Computed values

Calculations on tetragonal BaPr$_2$Te$_2$F$_4$ (I4/mmm) with r2SCAN yield a cell volume of 393.5 Å³, a number of formula units Z of 2 and a volume per atom of 21.86 Å³.
With PBEsol, we obtain for NiAs-type aluminum phosphide (P6$_3$/mmc) a cell volume of 63.59 Å³ and a number of formula units Z of 2.
Calculations on tetragonal ordered Ga$_{0.5}$Al$_{0.5}$Sb (P$\bar{4}$m2) with r2SCAN yield a cell volume (4 atoms) of 116.6 Å³.
With PET-OMat-S (machine-learned potential), we obtain for cubic Ba$_2$SbVO$_6$ (Fm$\bar{3}$m) a cell volume (Z = 4) of 555.1 Å³ and a volume per atom of 13.88 Å³.
With LAK, we obtain for tetragonal hafnium diantimonide (I4/mcm) a cell volume of 298.4 Å³ and a number of formula units Z of 4.
With PBE+D3(BJ), we obtain for tetragonal NaAgLi$_2$S$_2$ (P$\bar{4}$m2) a cell volume of 106.7 Å³ and a number of formula units Z of 1.
Calculations on hexagonal Al$_5$C$_3$As (P6$_3$mc) with PET-MAD-S 1.6 (machine-learned potential) yield a cell volume of 244.8 Å³ and a number of formula units Z of 2.
Calculations on rhombohedral magnesium (R$\bar{3}$m) with PET-OMat-S (machine-learned potential) yield a cell volume (hexagonal axes, 9 atoms) of 204.6 Å³.